Calculations on orthorhombic HfZr<sub>2</sub>PtAu<sub>2</sub>Al<sub>3</sub> in Amm2 (under biaxial strain of -4.5% in the (001) plane) with PBEsol yield an atomic volume of 17.1 Å3/atom.

With r2SCAN, we obtain for orthorhombic SrCaNi<sub>2</sub>H<sub>6</sub> in Amm2 a magnetization M of 0.00 Bohr magnetons per atom.

Calculations on trigonal NiRuSbO<sub>6</sub> in P-31c with r2SCAN+U yield an energy above the convex hull of 93 meV/atom, a crystallographic density D<sub>x</sub> of 6.31 g/cm3 and a ΔH<sub>f</sub> (incl. SOC) of -1.318 eV per atom.

With MACE-MPA-0 (machine-learned potential), we obtain for orthorhombic Ga<sub>2</sub>InB<sub>2</sub>As<sub>5</sub> in Imm2 a bulk modulus of 61 GPa.

Calculations on rhombohedral PtAu<sub>2</sub>AgIn<sub>2</sub> in R3m with MN15-L yield an average DOS within approximately ±0.2 eV of the Fermi level of 0.358 states/eV per atom.

With r2SCAN+U+rVV10, we obtain for RbInVBr6 in P-31c a Weiss temperature θ<sub>W</sub> of -24 K.

Calculations on ZrSn2S3Se3 in R3 with r2SCAN+rVV10 yield an E<sub>f</sub> of -0.84 eV per atom.

Calculations on the 189Os Mössbauer spectrum of monoclinic LaOsN<sub>3</sub> in P2<sub>1</sub>/c with r2SCAN yield an Os IS (vs. 189Ir source) of -2.55 mm/s.

Calculations on the 237Np Mössbauer spectrum of monoclinic K<sub>2</sub>NpO<sub>2</sub>Br<sub>4</sub> in C2/m with r2SCAN yield an isomer shift at Np nuclei (NpAl<sub>2</sub> standard) of -40 mm/s.

With r2SCAN+rVV10 with HSE06 band edges, we obtain for Co(0001) on CaSnO3(001) (orthorhombic perovskite structure) a Schottky barrier Φ<sub>n</sub> of 0.666 eV.

Calculations on tetragonal Mg<sub>30</sub>AlVO<sub>32</sub> in P4/mmm with r2SCAN+U yield a m<sub>h</sub>* (ab plane) of 7.7 m0 and a hole mass parallel to the c-axis of 4.8 m0.

Calculations on orthorhombic Au<sub>8</sub>In<sub>2</sub>Sn in Immm with HSE06 yield a calculated band-gap energy of 0.00 eV.